1. Ta6PtSn in Pm-3: DFT (r2SCAN) magnetic moment per atom 0.09 Bohr magnetons per atom
2. Pr3BiTe2 in Cmmm: r²SCAN+rVV10 (remark: 4f moments left out) magnetic moment per atom 0.00 Bohr magnetons per atom